Computed values

| compound | space group | theory | result |
|---|---|---|---|
| ZnCuAgY3Mg3 | P-6 | r²SCAN | unit cell volume 202.5 Å³; number of formula units Z 1 |
| BiLaO3 | R3c | r²SCAN | unit cell volume (hexagonal axes) 513.9 Å³; number of formula units Z 6; volume per atom 17.13 Å³ |
| VNi15Ge4 | P4/mmm | r²SCAN | unit cell volume (Z = 1) 219.8 Å³ |
| C14H17N3O5 | P-1 | r2SCAN+rVV10 | unit cell volume (78 atoms) 678.6 Å³ |
| Ni4LiO5 | C2/m | r2SCAN+U | unit cell volume 356.0 Å³; number of formula units Z 4 |
| Ba2WO5 | I4cm | r²SCAN | unit cell volume 576.0 Å³; number of atoms in the cell 32 |
| LiHoAl2 | Fm-3m | r²SCAN | unit cell volume 316.8 Å³; number of formula units Z 4; volume per atom 19.80 Å³ |
| PbB2Se2S2 | C2 | PET-OMAD-S (machine-learned potential) | unit cell volume (Z = 2) 280.9 Å³; volume per atom 20.06 Å³ |
| PtTeSe | P-3m1 | HSE06+D3(BJ) | unit cell volume 252.0 Å³; number of formula units Z 4 |
| ZnRb2Sb2 | C2/m | r2SCAN+rVV10 | unit cell volume (Z = 4) 661.0 Å³; volume per atom 33.05 Å³ |
| Ba3Al2Si2 | Immm | MACE-MPA-0 (machine-learned potential) | unit cell volume (14 atoms) 438.8 Å³; volume per atom 31.35 Å³ |
| Cu4Ru | R-3m | HSE | unit cell volume (hexagonal axes, Z = 3) 185.5 Å³ |
| TaAlZnO5 | Cc | r²SCAN | unit cell volume 329.9 Å³; number of formula units Z 4; volume per atom 10.31 Å³ |
| W2Ti | I4/mmm | EAM (force field) | unit cell volume (6 atoms) 98.13 Å³ |
| Tl2Cd2Te3 | Cmc21 | r2SCAN+rVV10 | unit cell volume 957.6 Å³; number of atoms in the cell 28 |
| AgYGe | P-62m | PET-OMat-S (machine-learned potential) | unit cell volume 188.5 Å³; number of formula units Z 3 |
| TlGaBi2 | P4/mmm | GGA-PBEsol | unit cell volume 110.6 Å³; number of formula units Z 1 |
| Ga2CaSe2S2 | R-3m | r2SCAN+rVV10 | unit cell volume (hexagonal axes, 21 atoms) 510.7 Å³ |
| Al2NiO4 | Cm | r2SCAN+U | unit cell volume 1047 Å³; number of formula units Z 16 |
| zinc-blende GaP | F-43m | r2SCAN+rVV10 | unit cell volume (Z = 4) 160.7 Å³ |
| Re2CeSiC | Cmcm | r²SCAN | unit cell volume 319.6 Å³; number of formula units Z 4; volume per atom 15.98 Å³ |
| zincblende ZnSe | - | r²SCAN | unit cell volume 181.8 Å³; number of atoms in the cell 8; volume per atom 22.73 Å³ |
| ScNaTe2 | I4/mcm | GGA-PBEsol | unit cell volume (16 atoms) 476.4 Å³ |
| Tl2IrLu5 | I4/mcm | r²SCAN | unit cell volume 808.6 Å³; number of atoms in the cell 32 |